Computed values

## LiBaNpSe3 (Cmcm)
r²SCAN+rVV10 results
conduction-band effective mass along a: 0.30 m_e
me* along c: 0.57 m_e
electron effective mass along [010]: 0.58 m_e